First-principles data

Calculations on K3Ag2MnBr9 (P-3m1) with r2SCAN+U+rVV10 yield a distance between the nearest manganese and bromine atoms of 2.59 Å, a distance between the nearest silver and bromine atoms of 2.65 Å and a distance between the nearest potassium and bromine atoms of 3.73 Å. Calculations on Li14P2O3N6 (P-3) (T = 300 K) with r2SCAN yield a median heat-carrier MFP of 26 nm, a median group velocity v_g of the heat carriers of 5.5 km s⁻¹ and a median heat-carrier lifetime of 4.6 ps. Calculations on ZrVF6 (Fm-3m) with Boltzmann equation in r2SCAN (remark: without scattering by spins) yield a ratio of maximum to minimum directional lattice thermal conductivity at room temperature from the Boltzmann transport equation with the r2SCAN functional of 1.00, a minimum over directions of the lattice thermal conductivity κ_l at room temperature from r2SCAN Boltzmann transport of 3.76 W/(m K) and an average lattice thermal conductivity at room temperature (r2SCAN) of 3.76 W/(m K). Calculations on Na2MnF4 (Pbam) with r2SCAN+U yield an avg. spin mag. moment per Mn (own + induced) of 5 Bohr magnetons. With HISS, we obtain for MgLaNO(1 0 0) surface (Pca2_1) (14.2 Å thick film) an E_vac − E_VBM of 4.2 eV. With r2SCAN+U, we obtain for Np2O2Cl4F (C2/m) a Np 6d electron count per atom (filled states) of 1.5, a centre of gravity of the occupied Np 6d states with respect to the top of the valence band of -3.25 eV, a Np 5f electron count per atom (filled states) of 3.7, a centre of gravity of the occupied Np 5f states with respect to the top of the valence band of -1.28 eV, an O 2p electron count per atom (filled states) of 4.3 and a centre of gravity of the occupied O 2p states with respect to the top of the valence band of -3.24 eV. With r2SCAN, we obtain for the dilute limit of Cr doping in Sc5Ge3 (P6_3/mcm) (remark: it replaces Sc; with a chemical potential of -0.85 eV for the replaced atom) an E_sol relative to the pure solute element of 0.70 eV. Calculations on BaLaMnO4 (I4mm) with r2SCAN+U yield a bulk modulus B_0 of 118 GPa. With r2SCAN+rVV10, we obtain for Hf6PdZn (Pm-3) a shear elastic modulus of 34 GPa and a tensile modulus of 94 GPa. Calculations on Cr(Ti) in SrTiN2 (P4/nmm) with r2SCAN with HSE06 band edges (remark: further charges may be stable) yield a (2+/+) level's depth below the conduction band minimum of 1.64 eV and a (+/0) level relative to the valence band maximum of 1.67 eV. With r2SCAN, we obtain for NiIr5 (Amm2) (remark: metallic, and in good metals electrons carry most of the heat) a B/G ratio of 2.50, a P-wave velocity V_P of 5.06 km s⁻¹, a S-wave velocity V_S of 2.58 km s⁻¹, a Debye sound velocity v_D of 2.90 km s⁻¹, a Debye temp. of 360 K and a κ_ph,min of 0.99 W/(m K). Calculations on C2H18CdN2O12S2 (P-1) (under biaxial strain of +1.6% in the (001) plane) with r2SCAN+D3(BJ) (remark: doubtful) yield a directionally averaged hole effective mass (harmonic mean) of 4.138 m₀.